Calculated properties

Task: estimate the DFT-r2SCAN result for Cd$_{2}$MnTe$_{3}$ in P3m1.
Answer: density 5.40 g/cm³, energy relative to competing phases 6 meV/atom and E$_{coh}$ per atom 2.60 eV atom⁻¹

Q: What does DFT-r2SCAN give for Mg$_{2}$IrSi in P6$_{3}$/mmc?
A: The modulus of elasticity in shear is 77.1 GPa, the E is 190 GPa, the Poisson ratio is 0.23, the density is 6.72 g/cm³, the bulk modulus (K) is 108 GPa and the universal anisotropy index A^U is 0.32.